Calculated properties

## trigonal Y<sub>3</sub>GeTe<sub>2</sub> in P-3m1, No. 164
r²SCAN results
unit cell volume: 169.9 Å³
number of formula units Z: 1